Computed values

Task: estimate the r2SCAN result for MnPdCuGe (I-4m2).
Answer: unit cell volume (Z = 2) 113.1 Å³

Task: estimate the r2SCAN result for RbKCuF6 (P312).
Answer: unit cell volume (Z = 1) 172.3 Å³